LaLuO3 in P-3m1, trigonal
functional: MACE-MPA-0 (machine-learned potential)
unit cell volume (10 atoms): 145.5 Å³
volume per atom: 14.55 Å³